black orthorhombic cesium lead iodide by r²SCAN -> unit cell volume 931.8 Å³, number of formula units Z 4, volume per atom 46.59 Å³